First-principles data

We ran rSCAN on orthorhombic Mg2ZnCdS3Se in Amm2 and found that its unit cell volume is 371.9 Å³, its number of formula units Z is 2 and its volume per atom is 23.24 Å³.

We ran r²SCAN on rhombohedral Na2PdNpO6 in R-3 and found that its unit cell volume (hexagonal axes, 30 atoms) is 366.6 Å³.

When K2MoO2S2 in C2/c is calculated with r²SCAN, the unit cell volume is 656.3 Å³, the number of formula units Z is 4 and the volume per atom is 23.44 Å³.

We ran PET-MAD-S 1.6 (machine-learned potential) on cubic CdZn in Fd-3m and found that its unit cell volume is 290.8 Å³ and its number of formula units Z is 8.

When Na2AgPS4 in I-4 is calculated with LDA, the unit cell volume is 327.7 Å³ and the number of atoms in the cell is 16.

We ran LDA on rhombohedral MgCd3S2Se2 in R3m and found that its unit cell volume (hexagonal axes) is 486.0 Å³ and its number of atoms in the cell is 24.

When YAgTe2 in R-3m is calculated with r²SCAN+rVV10, the unit cell volume (hexagonal axes) is 346.4 Å³ and the number of atoms in the cell is 12.

We ran LDA on fluorite-type cobalt disilicide in Fm-3m and found that its unit cell volume (Z = 4) is 146.6 Å³.

We ran LDA on hexagonal Ti6PdAs2 in P-62m and found that its unit cell volume is 138.8 Å³ and its number of formula units Z is 1.

We ran r²SCAN on cubic Ir3CuN in Pm-3m and found that its unit cell volume is 64.82 Å³, its number of formula units Z is 1 and its volume per atom is 12.96 Å³.

We ran optB86b-vdW on monoclinic ZnIn2GeN4 in Pm and found that its unit cell volume (Z = 1) is 110.7 Å³.

We ran BLYP on Heusler Rh2CuSn and found that its unit cell volume is 253.8 Å³, its number of formula units Z is 4 and its volume per atom is 15.86 Å³.

When tetragonal AlRu2B2 in P4/mbm is calculated with LDA, the unit cell volume (Z = 2) is 100.3 Å³.

When rhombohedral Mo4Ni6AlSi in R-3m is calculated with r²SCAN, the unit cell volume (hexagonal axes, 36 atoms) is 439.2 Å³ and the volume per atom is 12.20 Å³.

We ran PET-MAD-S 1.6 (machine-learned potential) on orthorhombic HfMo4CN4 in Imm2 and found that its unit cell volume is 215.0 Å³, its number of atoms in the cell is 20 and its volume per atom is 10.75 Å³.

We ran PBE on hexagonal TaPbS2 in P63/mmc and found that its unit cell volume (8 atoms) is 178.5 Å³ and its volume per atom is 22.31 Å³.

We ran LDA on tetragonal NbPd2Pt in P4/mmm and found that its unit cell volume is 59.20 Å³ and its number of formula units Z is 1.

We ran PBEsol on hexagonal ZrTaAlC in P63mc and found that its unit cell volume is 123.0 Å³ and its number of atoms in the cell is 8.

We ran r²SCAN on hexagonal HfCoZn in P-62m and found that its unit cell volume (9 atoms) is 134.9 Å³.

When tetragonal Na2PtCuAl4Si2 in I4/mmm is calculated with r²SCAN, the unit cell volume (Z = 2) is 353.6 Å³.

We ran PBEsol on trigonal ditantalum silicide in P-3m1 and found that its unit cell volume is 51.65 Å³ and its number of atoms in the cell is 3.

When ScAgTe2O8 in Cmmm is calculated with MACE-MPA-0 (machine-learned potential), the unit cell volume is 318.1 Å³ and the number of atoms in the cell is 24.

When tetragonal WRe2O9 in P4/mmm is calculated with PBE, the unit cell volume is 161.5 Å³ and the number of formula units Z is 1.

We ran OFR2 on monoclinic Hg2Sn2S3Te in Cm and found that its unit cell volume is 399.8 Å³, its number of atoms in the cell is 16 and its volume per atom is 24.99 Å³.